First-principles data

cubic AcSCl in F$\bar{4}$3m, S vacancy defect by the study of a defect in DD-RSH-CAM (with r2SCAN+rVV10's lattice and size correction) -> anion vacancy's donor level below the conduction-band bottom, by DD-RSH-CAM 1.09 eV, defect's deepest level by DD-RSH-CAM, from the nearer band edge 1.37 eV